Calculated properties

r2SCAN run on rutile-type IrO2 finished: mean coefficient of linear thermal expansion at 1000 K = 5.5 ppm/°C, mean coefficient of linear thermal expansion at 1300 K = 5.7 ppm/°C
r2SCAN run on Nb3Se4 (No. 176) finished: mean coefficient of linear thermal expansion at 1000 K = 10.0 ppm/°C, mean coefficient of linear thermal expansion at 1300 K = 10.2 ppm/°C
r2SCAN run on Cr2(CN2)3 (No. 167) finished: mean coefficient of linear thermal expansion at 200 K = 3.4 ppm/°C, mean coefficient of linear thermal expansion at 300 K = 4.7 ppm/°C, mean coefficient of linear thermal expansion at 400 K = 5.3 ppm/°C, mean coefficient of linear thermal expansion at 500 K = 5.7 ppm/°C, mean coefficient of linear thermal expansion at 700 K = 6.1 ppm/°C, mean coefficient of linear thermal expansion at 1000 K = 6.4 ppm/°C
r2SCAN run on CaF2-type NiSi2 finished: mean coefficient of linear thermal expansion at 1000 K = 11.5 ppm/°C, mean coefficient of linear thermal expansion at 1300 K = 11.6 ppm/°C
r2SCAN run on Ti3AlC2 MAX phase finished: mean coefficient of linear thermal expansion at 100 K = 2.2 ppm/°C, mean coefficient of linear thermal expansion at 200 K = 5.1 ppm/°C, mean coefficient of linear thermal expansion at 300 K = 6.5 ppm/°C, mean coefficient of linear thermal expansion at 400 K = 7.3 ppm/°C, mean coefficient of linear thermal expansion at 500 K = 7.7 ppm/°C, mean coefficient of linear thermal expansion at 700 K = 8.1 ppm/°C; vs experiment: linear thermal expansion coefficient 9.2 10⁻⁶/K (average over a and c axes, high-temperature diffraction)
r2SCAN+rVV10 run on Ba2S3 (No. 109) finished: mean coefficient of linear thermal expansion at 100 K = 16.1 ppm/°C, mean coefficient of linear thermal expansion at 200 K = 19.6 ppm/°C, mean coefficient of linear thermal expansion at 300 K = 20.0 ppm/°C, mean coefficient of linear thermal expansion at 400 K = 21.0 ppm/°C, mean coefficient of linear thermal expansion at 500 K = 21.0 ppm/°C
r2SCAN run on Ta5N6 (P63/mcm) finished: mean coefficient of linear thermal expansion at 1000 K = 7.2 ppm/°C, mean coefficient of linear thermal expansion at 1300 K = 7.4 ppm/°C
r2SCAN run on Rh finished: mean coefficient of linear thermal expansion at 1000 K = 9.5 ppm/°C, mean coefficient of linear thermal expansion at 1300 K = 9.7 ppm/°C